crystal & symmetry & system & method & remark & formation energy [eV per atom] \\
\hline
WFeN2 & P63/mmc & - & r2SCAN & - & -0.40 \\
K3AsSe3 & P213 & - & r2SCAN+rVV10 & - & -1.07 \\
TiCu4GeSe3S3 & Cm & periodic 1/1 multilayer & SCAN & doubtful: it includes the strain energy of another functional's geometry & -0.56 \\
CuNa3As3 & C2/m & - & r2SCAN & - & -0.43 \\
Ag4Mg6Y & P-6m2 & - & r2SCAN & - & -0.15 \\
SnCo4Hf8Sb3 & Cm & - & PET-OMat-S (machine-learned potential) & - & -0.46 \\
C11H16ClN5O2 & Cc & - & r2SCAN+rVV10 & - & -0.19 \\
InAu4Mn & P4/mmm & - & r2SCAN & - & -0.21 \\